crystal & space group & case & method & remark & result \\
\hline
rhombohedral Lu2O3 (lutetium oxide) & #167 & electron carriers & r2SCAN + spin-orbit coupling & - & highest power factor over relaxation time (300 K) 2.6 ×10¹⁰ W/(m K² s); highest power factor over relaxation time (600 K) 7.2 ×10¹⁰ W/(m K² s); highest power factor over relaxation time (900 K) 13 ×10¹⁰ W/(m K² s) \\
Sr2ZnAsP & Cmc21 & electrons & HSE06 + spin-orbit coupling & - & highest power factor over relaxation time (300 K) 6.4 ×10¹⁰ W/(m K² s); highest power factor over relaxation time (600 K) 18 ×10¹⁰ W/(m K² s); highest power factor over relaxation time (900 K) 31 ×10¹⁰ W/(m K² s) \\
trigonal BaGaSnH (barium gallium tin hydride) & #156 & holes in the valence band & r2SCAN + spin-orbit coupling & The undoped crystal's own electrons and holes change the coefficient by 10 μV/K or more up to 10¹⁸ per cm³ at 600 K and up to 10¹⁹ at 900 K, and the second set's often at heavier doping and lower temperature too. Those values hang on the gap, and on giving electrons and holes the same relaxation time. r2SCAN usually makes a gap too narrow. HSE06 gives these bands a gap of 0.69 eV & highest power factor over relaxation time (with a coefficient of at least 100 microvolt per K, 300 K) 2.0 ×10¹⁰ W/(m K² s); highest power factor over relaxation time (with a coefficient of at least 100 microvolt per K, 600 K) 11 ×10¹⁰ W/(m K² s); highest power factor over relaxation time (with a coefficient of at least 100 microvolt per K, 900 K) 31 ×10¹⁰ W/(m K² s) \\
cubic BaGe2S5 & #227 & holes in the valence band & r2SCAN + spin-orbit coupling & - & highest power factor over relaxation time (300 K) 15 ×10¹⁰ W/(m K² s); highest power factor over relaxation time (600 K) 27 ×10¹⁰ W/(m K² s); highest power factor over relaxation time (900 K) 34 ×10¹⁰ W/(m K² s) \\
ilmenite-type MgGeO3 & - & holes in the valence band & HSE06 + spin-orbit coupling & - & highest power factor over relaxation time (300 K) 28 ×10¹⁰ W/(m K² s); highest power factor over relaxation time (600 K) 43 ×10¹⁰ W/(m K² s); highest power factor over relaxation time (900 K) 44 ×10¹⁰ W/(m K² s) \\
rhombohedral Sr6YScB6O18 & #148 & electron carriers & r2SCAN + spin-orbit coupling & The electrons are so heavy that they may hop rather than move in bands, which the calculation assumes & highest power factor over relaxation time (300 K) 6.8 ×10¹⁰ W/(m K² s); highest power factor over relaxation time (600 K) 5.6 ×10¹⁰ W/(m K² s); highest power factor over relaxation time (900 K) 4.2 ×10¹⁰ W/(m K² s) \\
Mg2TeSe & P3m1 & holes & HSE06 + spin-orbit coupling & - & highest power factor over relaxation time (300 K) 6.3 ×10¹⁰ W/(m K² s); highest power factor over relaxation time (600 K) 12 ×10¹⁰ W/(m K² s); highest power factor over relaxation time (900 K) 18 ×10¹⁰ W/(m K² s) \\
weberite-type Ag2Te2O7 & - & holes in the valence band & r2SCAN + spin-orbit coupling & The undoped crystal's own electrons and holes change the coefficient by 10 μV/K or more up to 10²¹ per cm³ at 300 K, up to 10²¹ at 600 K and up to 10²¹ at 900 K, and the second set's often at heavier doping and lower temperature too. Those values, of which some even have their sign reversed, hang on the overlap, and on giving electrons and holes the same relaxation time. r2SCAN can close a real gap. HSE06 gives these bands a gap of 0.65 eV; The holes are so heavy that they may hop rather than move in bands, which the calculation assumes & highest power factor over relaxation time (300 K) 2.8 ×10¹⁰ W/(m K² s) \\
tetragonal Ga2SiTe & #122 & electron carriers & r2SCAN + spin-orbit coupling & The undoped crystal's own electrons and holes change the coefficient by 10 μV/K or more up to 10¹⁸ per cm³ at 900 K, and the second set's often at heavier doping and lower temperature too. Those values hang on the gap, and on giving electrons and holes the same relaxation time. r2SCAN usually makes a gap too narrow. HSE06 gives these bands a gap of 1.28 eV & highest power factor over relaxation time (300 K) 24 ×10¹⁰ W/(m K² s); highest power factor over relaxation time (600 K) 75 ×10¹⁰ W/(m K² s); highest power factor over relaxation time (900 K) 140 ×10¹⁰ W/(m K² s) \\
TiCoAs & Pnma & electrons & r2SCAN + spin-orbit coupling & The undoped crystal's own electrons and holes change the coefficient by 10 μV/K or more up to 10²⁰ per cm³ at 300 K, up to 10²¹ at 600 K and up to 10²¹ at 900 K, and the second set's often at heavier doping and lower temperature too. Those values hang on the overlap, and on giving electrons and holes the same relaxation time. r2SCAN can close a real gap. HSE06 gives these bands no gap & highest power factor over relaxation time (300 K) 4.5 ×10¹⁰ W/(m K² s); highest power factor over relaxation time (600 K) 6.7 ×10¹⁰ W/(m K² s); highest power factor over relaxation time (900 K) 4.0 ×10¹⁰ W/(m K² s) \\
La2O2(O2) & C2/m & electrons & r2SCAN + spin-orbit coupling & - & highest power factor over relaxation time (300 K) 13 ×10¹⁰ W/(m K² s); highest power factor over relaxation time (600 K) 35 ×10¹⁰ W/(m K² s); highest power factor over relaxation time (900 K) 54 ×10¹⁰ W/(m K² s) \\
BaTe2F10 & C2/c & electrons & HSE06 + spin-orbit coupling & - & highest power factor over relaxation time (300 K) 7.5 ×10¹⁰ W/(m K² s); highest power factor over relaxation time (600 K) 11 ×10¹⁰ W/(m K² s); highest power factor over relaxation time (900 K) 12 ×10¹⁰ W/(m K² s) \\